Simulation summary

According to DFT-LDA, Pb₃GeS₄ (space group R3̄m) has a unit cell volume (hexagonal axes) of 570.4 Å³, a number of formula units Z of 3 and a volume per atom of 23.77 Å³.
At the r2SCAN meta-GGA level, hcp Ag (space group P6₃/mmc) shows a cell volume V of 34.62 Å³ and a number of atoms in the cell of 2.
At the r2SCAN meta-GGA level, AuNa (space group P6₃/mmc) shows a cell volume V (Z = 6) of 254.9 Å³.
At the DFT (PBE) level, SbTaO4 (space group Pnna) shows a unit-cell volume (24 atoms) of 339.2 Å³ and a volume per atom of 14.13 Å³.